r²SCAN+rVV10 predicts that RuNF2 in P21/c has a unit cell volume (32 atoms) of 372.8 Å³.

GGA-PBEsol gives orthorhombic Ir2Co3Ag in Pmm2 a unit cell volume of 76.70 Å³ and a number of atoms in the cell of 6.

WC gives trigonal Mg2Y3In in P-3m1 a unit cell volume (6 atoms) of 155.5 Å³ and a volume per atom of 25.92 Å³.

GGA-PBEsol gives tetragonal Cs2PdI2Br4 in I4/mmm a unit cell volume of 617.5 Å³, a number of atoms in the cell of 18 and a volume per atom of 34.30 Å³.

r2SCAN meta-GGA gives trigonal KLaFeCl6 in P312 a unit cell volume (9 atoms) of 275.4 Å³.

rev-vdW-DF2 gives monoclinic Sc4S2TeSeCl4 in Cm a unit cell volume (Z = 2) of 593.1 Å³.

GGA-PBEsol gives GaScN2 in R3m a unit cell volume (hexagonal axes, 12 atoms) of 153.9 Å³.

PW91 gives VTaGe2 in Pmm2 a unit cell volume (4 atoms) of 63.61 Å³.

HSE06 hybrid DFT predicts that tetragonal Rh2ZnPtBi8 in I4/mmm has a unit cell volume (Z = 2) of 618.5 Å³.

r²SCAN0 predicts that Ba16O15Te in Im-3m has a unit cell volume of 1437 Å³ and a number of formula units Z of 2.

r2SCAN meta-GGA gives SrCu2Al3 in P6/mmm a unit cell volume (Z = 1) of 107.5 Å³.

GGA-PBEsol gives rhombohedral CoCu3Al2 in R-3m a unit cell volume (hexagonal axes, Z = 3) of 257.4 Å³.

r²SCAN+rVV10 gives tetragonal CsIr4Al3Sb in P4/nmm a unit cell volume (Z = 2) of 336.4 Å³ and a volume per atom of 18.69 Å³.

r2SCAN meta-GGA gives tetragonal CsCuMgS2 in I-4m2 a unit cell volume (Z = 2) of 237.1 Å³.

r2SCAN meta-GGA predicts that rhombohedral Si2TeSe in R-3m has a unit cell volume (hexagonal axes) of 266.0 Å³ and a number of formula units Z of 3.

PET-OMat-S (machine-learned potential) gives orthorhombic VNiSi in Pnma a unit cell volume (12 atoms) of 146.5 Å³.